Calculated properties

According to r²SCAN+rVV10, a-Si-La-Al-O-N (cation ratio Si:La:Al = 65:30:5, N/(N+O) = 0.19) (remark: a learned potential made the glass) has a mass density ρm of 3.97 g/cm3.